DFT results

We ran DFT-r2SCAN on AgCs2F6Sc (space group Fm-3m) and found that its unit cell volume (40 atoms) is 722.4 Å³ and its volume per atom is 18.06 Å³. We ran DFT (LDA) on BrCsO4 (space group I41/amd) and found that its unit cell volume is 414.9 Å³ and its number of formula units Z is 4.